Y<sub>2</sub>CS [R-3m, No. 166], T/K = 300 / DFT-r2SCAN / 50% thermal conductivity accumulation frequency 95 cm⁻¹ / 90% thermal conductivity accumulation frequency 218 cm⁻¹
MnCrVS<sub>4</sub> [Cm, No. 8], T/K = 600 / DFT-r2SCAN / 50% thermal conductivity accumulation frequency 63 cm⁻¹ / 90% thermal conductivity accumulation frequency 154 cm⁻¹
BaZn(SeO4)2 [R-3], at 300 K / DFT-r2SCAN / 50% thermal conductivity accumulation frequency 50 cm⁻¹ / 90% thermal conductivity accumulation frequency 157 cm⁻¹
Sr2ZnP2 [Cmc21], at 300 K / r2SCAN+rVV10 / 50% thermal conductivity accumulation frequency 50 cm⁻¹ / 90% thermal conductivity accumulation frequency 153 cm⁻¹
GeO<sub>2</sub> [I-42d, No. 122], T/K = 300 / DFT-r2SCAN / 50% thermal conductivity accumulation frequency 69 cm⁻¹ / 90% thermal conductivity accumulation frequency 181 cm⁻¹
Y<sub>3</sub>AlO<sub>6</sub> [Cmc2<sub>1</sub>, No. 36], T/K = 600 / DFT-r2SCAN / 50% thermal conductivity accumulation frequency 71 cm⁻¹ / 90% thermal conductivity accumulation frequency 257 cm⁻¹
BaDy2MnO5 [Pnma], at 600 K / r2SCAN+U / 50% thermal conductivity accumulation frequency 49 cm⁻¹ / 90% thermal conductivity accumulation frequency 192 cm⁻¹
AuInCr4S8 [F-43m], at 600 K / DFT-r2SCAN / 50% thermal conductivity accumulation frequency 85 cm⁻¹ / 90% thermal conductivity accumulation frequency 201 cm⁻¹
Ca<sub>2</sub>CuCoN<sub>2</sub> [Pmmm, No. 47], T/K = 300 / DFT-r2SCAN / 50% thermal conductivity accumulation frequency 130 cm⁻¹ / 90% thermal conductivity accumulation frequency 299 cm⁻¹
BaMnSe2 [P21/c], at 300 K / r2SCAN+rVV10 / 50% thermal conductivity accumulation frequency 31 cm⁻¹ / 90% thermal conductivity accumulation frequency 94 cm⁻¹
ordered Ba<sub>0.5</sub>Sr<sub>1.5</sub>Si [Pmc2<sub>1</sub>, No. 26], T/K = 600 / DFT-r2SCAN / 50% thermal conductivity accumulation frequency 34 cm⁻¹ / 90% thermal conductivity accumulation frequency 115 cm⁻¹
NiIrTeO<sub>6</sub> [P-31c, No. 163], T/K = 600 / r2SCAN+U / 50% thermal conductivity accumulation frequency 64 cm⁻¹ / 90% thermal conductivity accumulation frequency 176 cm⁻¹